## NiV2O4(SeO3)2 in P-1
r²SCAN+U results
energy offset ΔE to the next same-spin valence band: 0.16 eV

## Mn12O7F17 in P1
r²SCAN+U results
energy offset ΔE to the next same-spin valence band: 0.27 eV

## C$_{9}$H$_{13}$Cl$_{2}$CuN$_{3}$ in P$\bar{1}$, #2
r²SCAN+rVV10 results
energy offset ΔE to the next same-spin valence band: 0.08 eV

## strontium nickel fluoride SrNiF$_{5}$ in C2/c, #15
r²SCAN+U results
energy offset ΔE to the next same-spin valence band: 0.33 eV

## MnPaBr6 in R-3
r²SCAN+U+rVV10 results
energy offset ΔE to the next same-spin valence band: 1.81 eV
energy separation between the spin-up and spin-down valence-band maxima: 2.15 eV

## lithium indium vanadium chloride LiInVCl$_{6}$ in P$\bar{3}$1c, #163
r²SCAN+U results
energy offset ΔE to the next same-spin valence band: 0.00 eV

## barium lead manganese chloride BaPb$_{2}$MnCl$_{8}$ in P2/m, #10
r²SCAN+U+rVV10 results
energy offset ΔE to the next same-spin valence band: 0.04 eV

## Mn$_{3}$Fe$_{2}$Ti(PO$_{4}$)$_{6}$ in P1, #1
r²SCAN+U results
energy offset ΔE to the next same-spin valence band: 0.06 eV
energy separation between the spin-up and spin-down valence-band maxima: 0.41 eV

## Ag2NpI6 in R3
r²SCAN+rVV10 results
energy offset ΔE to the next same-spin valence band: 0.01 eV

## Ca$_{2}$CmNbO$_{6}$ in Pc, #7
r2SCAN meta-GGA results
energy offset ΔE to the next same-spin valence band: 0.00 eV

## lithium lead titanium fluoride LiPbTiF$_{6}$ in Cc, #9
r²SCAN+U results
energy offset ΔE to the next same-spin valence band: 0.00 eV

## MnPO$_{4}$ in P$\bar{1}$, #2
r²SCAN+U results
energy offset ΔE to the next same-spin valence band: 0.47 eV

## NaLaFeWO6 in P21
r²SCAN+U results
energy offset ΔE to the next same-spin valence band: 0.00 eV